Calculated properties

With HSE06 hybrid DFT, we obtain for RuIr2 (P-3m1) a volume of the conventional unit cell of 41.22 Å³ and a number of atoms in the cell of 3.
With r2SCAN meta-GGA, we obtain for SrSc2O2 (P21) a unit cell volume (Z = 16) of 1630 Å³.
With r²SCAN+rVV10, we obtain for Pr4GaGe3 (Pmm2) a cell volume (Z = 1) of 206.3 Å³.
With r2SCAN meta-GGA, we obtain for CsZnGaTe3 (C2221) a unit cell volume (24 atoms) of 899.5 Å³.
With GGA-PBEsol, we obtain for Mo5Pt4Mn (P4/mmm) a cell volume of 145.0 Å³ and a number of formula units Z of 1.
Calculations on Li6Cu2ZnO6 (C2/m) with r2SCAN meta-GGA yield a unit cell volume of 294.6 Å³ and a number of formula units Z of 2.
With GGA-PBEsol, we obtain for CaBr2Cl2 (P-1) a conventional cell volume of 287.6 Å³ and a number of formula units Z of 2.
With r2SCAN meta-GGA, we obtain for CuMnFeO4 (P4122) a unit cell volume (28 atoms) of 297.1 Å³.
Calculations on TiSiC2 (P63mc) with SevenNet-0 (machine-learned potential) yield a cell volume V of 92.77 Å³, a number of atoms in the cell of 8 and a volume per atom of 11.60 Å³.
Calculations on LiAg2PCl6 (R3) with GGA-PBEsol yield a cell volume V (hexagonal axes) of 965.9 Å³ and a number of formula units Z of 3.
With GGA-PBEsol, we obtain for InAu3O2 (R-3m) a volume of the unit cell (hexagonal axes, 18 atoms) of 338.4 Å³.
With r2SCAN meta-GGA, we obtain for CuCdAlS3 (Cm) a unit cell volume of 245.5 Å³ and a number of atoms in the cell of 12.
Calculations on ZrNi3B2 (P6/mmm) with r2SCAN meta-GGA yield a unit cell volume of 62.82 Å³ and a number of atoms in the cell of 6.
Calculations on BiZn2VO6 (P-1) with r2SCAN meta-GGA yield a unit cell volume of 260.2 Å³, a number of atoms in the cell of 20 and a volume per atom of 13.01 Å³.
With rSCAN, we obtain for ReMoWO9 (P3m1) a unit cell volume (12 atoms) of 162.2 Å³.
Calculations on HgHf2TiS6 (R-3) with r²SCAN+rVV10 yield a volume of the unit cell (hexagonal axes, Z = 3) of 839.7 Å³.
With r2SCAN meta-GGA, we obtain for NiRhIO6 (P-31c) a volume of the unit cell (Z = 2) of 195.7 Å³.
With optB88-vdW, we obtain for Si2GeSn (P3m1) a unit cell volume of 98.68 Å³, a number of formula units Z of 1 and a volume per atom of 24.67 Å³.
With DFT-LDA, we obtain for PbHgS2 (P3m1) a unit cell volume (12 atoms) of 340.5 Å³.
With r2SCAN meta-GGA, we obtain for antiperovskite Cr3AsN a unit cell volume of 238.0 Å³ and a number of atoms in the cell of 20.
With r2SCAN meta-GGA, we obtain for Zr7B3 (Cmcm) a conventional cell volume (40 atoms) of 698.0 Å³ and a volume per atom of 17.45 Å³.
Calculations on Y2Li2MgSn (P-6m2) with revPBE yield a volume of the conventional unit cell of 150.6 Å³ and a number of atoms in the cell of 6.
Calculations on MgZn2Se2Te (P3m1) with GGA-PBEsol yield a unit cell volume (6 atoms) of 153.4 Å³ and a volume per atom of 25.57 Å³.
Calculations on Re3S3SeTe2 (Cm) with r²SCAN+D3(BJ) yield a volume of the conventional unit cell (18 atoms) of 377.5 Å³.